| crystal | space group | method | volume of the unit cell [Å³] | number of atoms in the cell | volume per atom [Å³] |
|---|---|---|---|---|---|
| Heusler ScPd2Sn | Fm-3m | MS2 | 276.4 | 16 | 17.28 |